r2SCAN+rVV10 predicts that NiPuO2(OH)4·2H2O [I4] has a unit cell volume (36 atoms) of 283.3 Å³.

optB88-vdW predicts that HfSTe [P-3m1] has a unit cell volume (6 atoms) of 159.2 Å³.

r2SCAN+D3(BJ) predicts that the La-Rh-Zn compound La3RhZn2 [P4/mmm] has a unit cell volume (Z = 1) of 148.2 Å³ and a volume per atom of 24.70 Å³.

DFT (r2SCAN) gives GdMg2Ag [Fm-3m] a unit cell volume of 352.2 Å³ and a number of atoms in the cell of 16.

DFT-PBE predicts that HfWC2 (hafnium tungsten carbide) [R-3m] has a unit cell volume (hexagonal axes, Z = 3) of 136.2 Å³ and a volume per atom of 11.35 Å³.

SevenNet-l3i5 (machine-learned potential) predicts that KSeO4F [P-1] has a unit cell volume (Z = 2) of 235.7 Å³.

B1WC gives Fr4ZnSb2 (francium zinc antimonide) [R-3m] a unit cell volume (hexagonal axes, 21 atoms) of 1102 Å³.

DFT (r2SCAN) predicts that RbK2ZnH5 [I4/mcm] has a unit cell volume (36 atoms) of 646.2 Å³.

DFT-PBEsol predicts that the Ru-Ni-Cu compound RuNiCu4 [P4/mmm] has a unit cell volume (6 atoms) of 69.26 Å³.

DFT-PBE predicts that ordered SrZr0.5Hf0.5O3 [I4/m] has a unit cell volume (20 atoms) of 282.3 Å³ and a volume per atom of 14.12 Å³.

DFT (r2SCAN) gives Mn5S6 (manganese sulfide) [P-31c] (remark: not the ground state) a unit cell volume (Z = 2) of 401.3 Å³.

DFT-PBEsol gives HfV2MoO6 (hafnium vanadium molybdenum oxide) [R3] a unit cell volume (hexagonal axes) of 315.2 Å³ and a number of formula units Z of 3.

r2SCAN+rVV10 predicts that MgNiO2 (magnesium nickel oxide) [P4/mmm] has a unit cell volume (Z = 1) of 36.12 Å³.

DFT-PBEsol gives PoAlGaTe4 [I-4] a unit cell volume (Z = 2) of 434.0 Å³ and a volume per atom of 31.00 Å³.

DFT (r2SCAN) predicts that Mg3Zn2Cd4Se9 [Cm] has a unit cell volume of 954.2 Å³ and a number of formula units Z of 2.

WC predicts that ZrNb2N3 [P-6m2] has a unit cell volume (Z = 2) of 131.9 Å³.